Computed values

PBEsol predicts that TaCoNiTi [F-43m] (remark: without LO-TO splitting) has a highest optical phonon frequency at Γ of 239 cm-1.

r²SCAN predicts that orthorhombic Cs1 F4 K1 Rb2 [Imm2] (remark: without LO-TO splitting) has a highest optical phonon frequency at Γ of 303 cm-1.

PBEsol gives Ta5Ru [Cmmm] (+4.5% uniaxial strain along [100]) (remark: without LO-TO splitting) a highest optical phonon frequency at Γ of 200 cm-1.

PET-OMat-S (machine-learned potential) gives rhombohedral Cu3 Sr1 [R-3m] (remark: without LO-TO splitting) a highest optical phonon frequency at Γ of 222 cm-1.

PBEsol gives monoclinic Nb1 Se4 Y1 [C2/c] (+2% biaxial strain in the (010) plane) (remark: without LO-TO splitting) a highest optical phonon frequency at Γ of 269 cm-1.

HSE06 gives tetragonal Al1 Ru3 Ti2 [P4/mmm] (+3.6% biaxial strain in the (001) plane, other dimensions held) (remark: without LO-TO splitting) a highest optical phonon frequency at Γ of 358 cm-1.

r²SCAN+D3(BJ) gives tetragonal Ba1 Cu2 S2 [I4_1/amd] (remark: without LO-TO splitting) a highest optical phonon frequency at Γ of 397 cm-1.

r²SCAN predicts that rhombohedral F6 Te1 Zn1 [R-3] (remark: without LO-TO splitting) has a highest optical phonon frequency at Γ of 560 cm-1.

r²SCAN+D4 gives tetragonal Ca2 Na1 P2 Rb1 [P4mm] (remark: without LO-TO splitting) a highest optical phonon frequency at Γ of 266 cm-1.

r²SCAN+rVV10 gives tetragonal Ag2 Al1 In1 Te4 [I-4] (remark: without LO-TO splitting) a highest optical phonon frequency at Γ of 304 cm-1.

PBEsol predicts that MgHgBeS3 [Imm2] (-4.5% biaxial strain in the (001) plane, other dimensions held) (remark: without LO-TO splitting) has a highest optical phonon frequency at Γ of 585 cm-1.

rVV10 gives orthorhombic O4 Sn3 Zn1 [Amm2] (-3% biaxial strain in the (001) plane) (remark: without LO-TO splitting) a highest optical phonon frequency at Γ of 524 cm-1.